DFT results

NbRu2Al (P4/mmm) was studied in PET-OMAD-S (machine-learned potential), where its lowest zone-center optical phonon frequency (negative if imaginary) equals 161.5 cm-1, its average linear thermal expansion coefficient at 300 K equals 6.807 10⁻⁶/K, its linear thermal expansion coefficient perpendicular to the c axis at 300 K equals 6.048 10⁻⁶/K, its αc at 300 K equals 8.326 10⁻⁶/K, its mean Gruneisen parameter ⟨γ⟩ (300 K) equals 1.728 and its Cp at 300 K equals 91.76 J/(mol K).
Within PET-MAD, harmonic (on a structure that the potential relaxed and DFT didn't), tetragonal Cs2PtO (P4/mmm, No. 123) is found to have an edge ratio ν_high/ν_low of the lowest-lying vibrational band gap predicted by an ML potential (1 for a gapless spectrum) of 1.69, a vibrational zero-point energy calculated with a machine learning force field of 24.2 meV per atom, a MLIP vibrational entropy S_vib at 298 K of 201.6 J/(mol K) and a harmonic phonon heat capacity at 298 K calculated with a machine-learned potential of 93.6 J/(mol K).
B2 rhodium aluminide (RhAl) (Pm-3m, No. 221) was studied in PBEsol, where its average linear thermal expansion coefficient at 300 K equals 8.592 10⁻⁶/K, its mean Gruneisen parameter ⟨γ⟩ (300 K) equals 1.943, its Cp at 300 K equals 45.42 J/(mol K) and its entropy S at T = 298.15 K equals 50.10 J/(mol K).
hexagonal NaSnN (P63mc, No. 186) was studied in PBEsol, where its entropy S at T = 298.15 K equals 81.00 J/(mol K).